Calculated properties

At the LDA level, Ta2GaB in P63/mmc, No. 194 shows a volume of the conventional unit cell of 114.5 Å³ and a number of atoms in the cell of 8.
According to BLYP, MoN2 in Fd-3m, No. 227 has a volume of the conventional unit cell (24 atoms) of 634.1 Å³ and a volume per atom of 26.42 Å³.
According to r²SCAN, CaCu2Se2 in P-3m1 has a volume of the conventional unit cell of 97.45 Å³ and a number of formula units Z of 1.
At the r²SCAN level, RhGe in Pnma shows a volume of the conventional unit cell of 120.9 Å³ and a number of formula units Z of 4.
At the r²SCAN level, In2GaP2As in I4mm, No. 107 shows a volume of the conventional unit cell of 244.0 Å³, a number of formula units Z of 2 and a volume per atom of 20.34 Å³.
According to PBEsol, TaIrCu2 in P4/mmm, No. 123 has a volume of the conventional unit cell (Z = 1) of 55.01 Å³.
At the r2SCAN+SOC level, NaPt2S3 in R-3m, No. 166 shows a volume of the conventional unit cell (hexagonal axes) of 743.1 Å³ and a number of atoms in the cell of 36.
At the r²SCAN level, Mo3NP in Cmcm, No. 63 shows a volume of the conventional unit cell (Z = 4) of 253.0 Å³.
According to HSE06, BiSc3Se6 in C2/m, No. 12 has a volume of the conventional unit cell (Z = 2) of 531.0 Å³ and a volume per atom of 26.55 Å³.
At the SevenNet-l3i5+D3(BJ) (machine-learned potential) level, InGa3Te2Se2 in Cm, No. 8 shows a volume of the conventional unit cell of 462.9 Å³ and a number of formula units Z of 2.
At the r²SCAN level, Sn2GeSi in P21/m shows a volume of the conventional unit cell of 2290 Å³ and a number of formula units Z of 20.
At the PBE+D3(BJ) level, BiSb3SeTe5 in R3m, No. 160 shows a volume of the conventional unit cell (hexagonal axes) of 932.4 Å³ and a number of atoms in the cell of 30.
According to vdW-DF3-opt2, P in Pa-3, No. 205 has a volume of the conventional unit cell of 246.1 Å³, a number of atoms in the cell of 8 and a volume per atom of 30.76 Å³.
At the MACE-MPA-0+D3(BJ) (machine-learned potential) level, BaP2HfO6 in R-3, No. 148 (remark: doubtful: it relaxed to a cell whose proportions differ from the given one's by over 8%) shows a volume of the conventional unit cell (hexagonal axes, Z = 3) of 448.1 Å³.
At the PBEsol level, CdMgS2 in Pmn21 shows a volume of the conventional unit cell of 188.7 Å³ and a number of atoms in the cell of 8.
According to PET-OMat-S (machine-learned potential), CsK3In6 in I4mm, No. 107 has a volume of the conventional unit cell of 792.6 Å³ and a number of formula units Z of 2.
According to r2SCAN+rVV10, CaPo in P63/mmc, No. 194 has a volume of the conventional unit cell of 276.3 Å³ and a number of formula units Z of 4.
According to r2SCAN+D4, NbOF3 in Imm2, No. 44 has a volume of the conventional unit cell (10 atoms) of 131.0 Å³.
At the r²SCAN level, Na8PbSi6O18 in R-3m, No. 166 shows a volume of the conventional unit cell (hexagonal axes, 99 atoms) of 1220 Å³.
According to PBE, antiperovskite MgCNi3 has a volume of the conventional unit cell of 55.72 Å³, a number of atoms in the cell of 5 and a volume per atom of 11.14 Å³.
At the PBE level, LiCaPb2 in F-43m, No. 216 shows a volume of the conventional unit cell (Z = 4) of 470.3 Å³.
According to LDA, CaMgNi4 in F-43m has a volume of the conventional unit cell of 317.9 Å³ and a number of atoms in the cell of 24.
At the r²SCAN level, InAu2Sb in Pmmm, No. 47 shows a volume of the conventional unit cell of 92.08 Å³ and a number of formula units Z of 1.
At the r²SCAN level, SrCuF6 in R-3m shows a volume of the conventional unit cell (hexagonal axes) of 294.0 Å³ and a number of atoms in the cell of 24.